DFT results

Sr$_{2}$Cu$_{2}$NiO$_{2}$Se$_{2}$ (space group #139)
functional: DFT-PBEsol
cell volume V (Z = 2): 287.9 Å³

NbS$_{2}$Br$_{2}$ (space group #2)
functional: r²SCAN+D3(BJ)
volume of the unit cell (10 atoms): 243.3 Å³
volume per atom: 24.33 Å³

MnGeO$_{4}$ (space group #109)
functional: r²SCAN+U
unit cell volume: 223.2 Å³
number of formula units Z: 4
volume per atom: 9.300 Å³

NbAlB4 (space group Pmmm)
functional: DFT-PBE
conventional cell volume (6 atoms): 53.19 Å³
volume per atom: 8.865 Å³

V13S27 (space group P21)
functional: r²SCAN+rVV10
volume of the unit cell (Z = 2): 1498 Å³

In2Cu (space group P-3m1)
functional: SevenNet-0 (machine-learned potential)
remark: doubtful: it relaxed to a cell whose proportions differ from the given one's by over 8%
unit-cell volume: 64.08 Å³
number of atoms in the cell: 3
volume per atom: 21.36 Å³

Cs$_{2}$Pb$_{2}$ClBr$_{5}$ (space group #42)
functional: DFT-PBEsol
cell volume V: 1527 Å³
number of atoms in the cell: 40

Li$_{2}$InBS$_{4}$ (space group #39)
functional: DFT-r2SCAN
volume of the conventional unit cell: 604.2 Å³
number of formula units Z: 4
volume per atom: 18.88 Å³

Mg-Ag compound MgAg$_{4}$ (space group #87)
functional: DFT-r2SCAN
volume of the conventional unit cell: 174.2 Å³
number of formula units Z: 2
volume per atom: 17.42 Å³

Cu5ZnAl (space group Cmcm)
functional: DFT-r2SCAN
unit cell volume (28 atoms): 357.8 Å³

V3Mn2Rh (space group P4/mmm)
functional: DFT-r2SCAN
conventional cell volume (Z = 1): 81.06 Å³

barium europium titanium oxide (Ba$_{3}$EuTi$_{4}$O$_{10}$) (space group #139)
functional: DFT-r2SCAN
cell volume (Z = 2): 507.8 Å³

Cs-Cd compound CsCd (space group #2)
functional: r²SCAN+rVV10
unit cell volume (8 atoms): 370.6 Å³

Cs-K compound Cs$_{3}$K (space group #225)
functional: WC
remark: doubtful: the pseudopotential, basis or grid may have caused an error
conventional cell volume: 1220 Å³
number of atoms in the cell: 16
volume per atom: 76.27 Å³

L12 TiPd3 (space group Pm-3m)
functional: DFT-HSE06
unit-cell volume (4 atoms): 58.71 Å³

indium bismuth selenide (In$_{2}$BiSe) (space group #227)
functional: PET-OMat-S (machine-learned potential)
conventional cell volume: 1847 Å³
number of formula units Z: 16

beta-AlGaO3 (space group C2/m)
functional: DFT-PBE
conventional cell volume: 208.4 Å³
number of atoms in the cell: 20
volume per atom: 10.42 Å³

strontium magnesium rhodium nitride (SrMgRh$_{2}$N$_{2}$) (space group #123)
functional: HSE12s
conventional cell volume: 97.18 Å³
number of formula units Z: 1
volume per atom: 16.20 Å³

Al$_{2}$In$_{2}$P$_{3}$As (space group #156)
functional: MACE-MPA-0 (machine-learned potential)
volume of the unit cell: 193.9 Å³
number of formula units Z: 1

K-Pt-Zn compound KPt$_{2}$Zn$_{4}$ (space group #123)
functional: DFT-r2SCAN
unit cell volume (Z = 1): 148.7 Å³

TiRuCN (space group P3m1)
functional: MACE-MPA-0 (machine-learned potential)
unit cell volume: 41.10 Å³
number of formula units Z: 1

Ca2IrO4 (space group I4/mmm)
functional: BEEF-vdW
unit cell volume: 186.8 Å³
number of formula units Z: 2

Th-Os-Ga-Al compound Th$_{3}$OsGa$_{2}$Al$_{3}$ (space group #189)
functional: DFT-r2SCAN
cell volume V (9 atoms): 196.5 Å³

Be-Sc compound Be$_{5}$Sc (space group #191)
functional: vdW-DF-cx
unit cell volume: 62.49 Å³
number of atoms in the cell: 6

Pb2ZrTiO6 (space group P4mm)
functional: DFT-PBE
volume of the conventional unit cell: 142.6 Å³
number of atoms in the cell: 10
volume per atom: 14.26 Å³

FeB-type HfSi
functional: OFR2
unit-cell volume: 133.7 Å³
number of atoms in the cell: 8

barium zirconium tantalum oxide (Ba$_{2}$ZrTaO$_{6}$) (space group #225)
functional: SG4
cell volume V (Z = 4): 562.0 Å³

trigonal Te
functional: PET-OMAD-S (machine-learned potential)
conventional cell volume (3 atoms): 95.48 Å³

strontium calcium tungsten oxide (Sr$_{2}$CaWO$_{6}$) (space group #225)
functional: DFT-PBEsol
cell volume V (Z = 4): 561.2 Å³

blythite (Mn$_{5}$Si$_{3}$O$_{12}$)
functional: vdW-DF3-opt2
unit cell volume: 1645 Å³
number of atoms in the cell: 160
volume per atom: 10.28 Å³

potassium manganese oxide (K$_{3}$Mn$_{2}$O$_{8}$) (space group #166)
functional: DFT-r2SCAN
volume of the conventional unit cell (hexagonal axes): 599.4 Å³
number of formula units Z: 3
volume per atom: 15.37 Å³

D022 NbPd$_{3}$
functional: MACE-MPA-0 (machine-learned potential)
volume of the conventional unit cell (8 atoms): 125.6 Å³
volume per atom: 15.70 Å³